First-principles data

According to r2SCAN+rVV10, In2Se5 in I4/m (at 300 K) has an a-axis lattice thermal conductivity of a single 100 nm grain of 1.4 W/m·K, a κ_L along b in a single 100 nm grain of 1.4 W/m·K and a phonon thermal conductivity in the c direction inside one 100 nm grain of 1.9 W/m·K.
According to r2SCAN meta-GGA, Ca2TeO5 in C2/c (at a temperature of 300 K) has an a-axis lattice thermal conductivity of a single 100 nm grain of 3.2 W/m·K, a κ_L along b in a single 100 nm grain of 3.3 W/m·K and a phonon thermal conductivity in the c direction inside one 100 nm grain of 4.6 W/m·K.
At the r2SCAN+rVV10 level, AgYTeSe in P2_1 (at a temperature of 300 K) shows an a-axis lattice thermal conductivity of a single 100 nm grain of 0.69 W/m·K, a κ_L along b in a single 100 nm grain of 0.86 W/m·K and a phonon thermal conductivity in the c direction inside one 100 nm grain of 0.80 W/m·K.
At the r2SCAN meta-GGA level, the copper magnesium oxide CuMgO2 in I4_1/amd (at a temperature of 600 K) shows an a-axis lattice thermal conductivity of a single 100 nm grain of 7.4 W/m·K, a κ_L along b in a single 100 nm grain of 7.4 W/m·K and a phonon thermal conductivity in the c direction inside one 100 nm grain of 2.1 W/m·K.